DFT results

At the r2SCAN level, Mo2VW3 (space group Cmmm) shows a formation energy from the elements of -0.1 eV atom⁻¹.
According to r2SCAN, NbTiZn4 (space group Pmmm) has a formation energy from the elements of -0.2 eV atom⁻¹.
At the HSE06+D3 level, Pr2S2Se (space group Pnma) shows a formation energy from the elements of -2.4 eV atom⁻¹.
At the r2SCAN level, Cr3NPd (space group P-4m2) shows a formation energy from the elements of -0.4 eV atom⁻¹.
At the r2SCAN+SOC level, CuRh4Zr5 (space group P4/mmm) (remark: doubtful: it includes the strain energy of another functional's geometry) shows a formation energy from the elements of -0.7 eV atom⁻¹.
According to PBEsol+D3, PbSSe2TeZn3 (space group Cm) (remark: doubtful: it includes the strain energy of another functional's geometry) has a formation energy from the elements of -0.5 eV atom⁻¹.
At the HSE06+D3(BJ) level, MoS8SnTiV (space group P2/m) shows a formation energy from the elements of -0.9 eV atom⁻¹.
According to r2SCAN, VRuNiPt (space group Pmmm) has a formation energy from the elements of -0.3 eV atom⁻¹.
At the LDA level, terbium manganite (space group Pnma) shows a formation energy from the elements of -2.9 eV atom⁻¹.
According to r2SCAN+D3(BJ), La2O6PtZn (space group P2_1/c) has a formation energy from the elements of -2.5 eV atom⁻¹.
According to PET-MAD-S 1.6 (machine-learned potential), Al6Ca2Zn (space group C2/m) has a formation energy from the elements of -0.2 eV atom⁻¹.
According to r2SCAN, GeLi2O10SiV2 (space group Pm) has a formation energy from the elements of -2.4 eV atom⁻¹.
At the HSE06 level, copper selenophosphate (space group I-42m) shows a formation energy from the elements of -0.3 eV atom⁻¹.
According to r2SCAN+U, Cu2NiCl6 (space group C2/m) has a formation energy from the elements of -0.8 eV atom⁻¹.
At the r2SCAN level, AgAuZn (space group P-6m2) shows a formation energy from the elements of -0.1 eV atom⁻¹.
At the r2SCAN level, Al4GeNi5 (space group R-3m) shows a formation energy from the elements of -0.6 eV atom⁻¹.
At the LDA level, GeMn7 (space group Fm-3m) (remark: doubtful: it includes the strain energy of another functional's geometry) shows a formation energy from the elements of 0.9 eV atom⁻¹.
According to r2SCAN, As2Ca2CsK (space group P4mm) has a formation energy from the elements of -1.0 eV atom⁻¹.
According to HSE06, Br3Cl3LiNa5 (space group P1) has a formation energy from the elements of -1.8 eV atom⁻¹.
Measurements on As2Se3 (phase not stated) find a formation enthalpy of -24.5 kcal/mol (298 K). According to vdW-DF3-opt2, As2Se3 (space group P-3m1) has a formation energy from the elements of -0.1 eV atom⁻¹.
At the r2SCAN+U+rVV10 level, C4CoF3O4Si (space group Cmce) shows a formation energy from the elements of -1.4 eV atom⁻¹.
According to r2SCAN, Au6Ba2GaIn (space group C2/m) has a formation energy from the elements of -0.6 eV atom⁻¹.
At the r2SCAN level, yttrium palladium bismuthide (space group P6_3/mmc) (treated as non-magnetic) shows a formation energy from the elements of -0.9 eV atom⁻¹.
According to r2SCAN, NiSiY (space group Pnma) has a formation energy from the elements of -0.8 eV atom⁻¹.